PET-MAD-S 1.6 (machine-learned potential) gives AgCaPt₄ in F4̄3m a unit cell volume (24 atoms) of 428.5 Å³.